Crystal, Symmetry, Theory, Wavenumber of the most intense infrared band [cm^-1], Band strength A of the most intense IR absorption [km/mol], Total infrared intensity [km/mol], Highest longitudinal-optic (LO) polar mode frequency [cm^-1]
rhombohedral NiPd(BO3)2, R-3, r2SCAN+U and HSE06, 1229, 6735, 8894, 1356